Computed values

GaAl3Ba2Se8 (Pm)
functional: PET-OMat-S (machine-learned potential)
polycrystalline shear wave velocity: 1.860 km/s
Debye temperature Θ_D from the average sound velocity: 197.8 K